DFT results

r²SCAN run on orthorhombic BaSi6N8 [No. 44], at T = 600 K finished: cutoff frequency for 50% of the phonon heat transport = 172 cm⁻¹, cutoff frequency for 90% of the phonon heat transport = 438 cm⁻¹
r²SCAN run on Hg2SnSiP4 [I-4], at 300 K finished: cutoff frequency for 50% of the phonon heat transport = 24 cm⁻¹, cutoff frequency for 90% of the phonon heat transport = 101 cm⁻¹
r²SCAN run on hexagonal CaAs2O6 [No. 193], at T = 600 K finished: cutoff frequency for 50% of the phonon heat transport = 98 cm⁻¹, cutoff frequency for 90% of the phonon heat transport = 351 cm⁻¹
r²SCAN run on CaMgO2 [Pmmn], at 300 K finished: cutoff frequency for 50% of the phonon heat transport = 110 cm⁻¹, cutoff frequency for 90% of the phonon heat transport = 371 cm⁻¹
r2SCAN+U run on orthorhombic MgMnO3 [No. 62], at T = 600 K finished: cutoff frequency for 50% of the phonon heat transport = 95 cm⁻¹, cutoff frequency for 90% of the phonon heat transport = 380 cm⁻¹
r2SCAN+U+rVV10 run on tetragonal Rb3Mn2Br2Cl5 [No. 139], at T = 300 K finished: cutoff frequency for 50% of the phonon heat transport = 41 cm⁻¹, cutoff frequency for 90% of the phonon heat transport = 174 cm⁻¹
r²SCAN run on tetragonal CuMg2AlSe4 [No. 121], at T = 600 K finished: cutoff frequency for 50% of the phonon heat transport = 36 cm⁻¹, cutoff frequency for 90% of the phonon heat transport = 100 cm⁻¹
r²SCAN run on rhombohedral K3B6O10Br [No. 160], at T = 600 K finished: cutoff frequency for 50% of the phonon heat transport = 77 cm⁻¹, cutoff frequency for 90% of the phonon heat transport = 649 cm⁻¹
r2SCAN+U run on pyrochlore Mn2In2O7, at T = 300 K finished: cutoff frequency for 50% of the phonon heat transport = 72 cm⁻¹, cutoff frequency for 90% of the phonon heat transport = 380 cm⁻¹
r2SCAN+rVV10 run on K2Bi8Se13 [C2/m], at 300 K finished: cutoff frequency for 50% of the phonon heat transport = 24 cm⁻¹, cutoff frequency for 90% of the phonon heat transport = 69 cm⁻¹
r2SCAN+rVV10 run on orthorhombic BaSrZnP2 [No. 36], at T = 300 K finished: cutoff frequency for 50% of the phonon heat transport = 43 cm⁻¹, cutoff frequency for 90% of the phonon heat transport = 124 cm⁻¹
r2SCAN+U run on rhombohedral CuCoO3 [No. 148], at T = 300 K finished: cutoff frequency for 50% of the phonon heat transport = 101 cm⁻¹, cutoff frequency for 90% of the phonon heat transport = 209 cm⁻¹